Sc7AsS5 in Cmcm
functional: r²SCAN+rVV10
cell volume per atom: 18.3 A^3/atom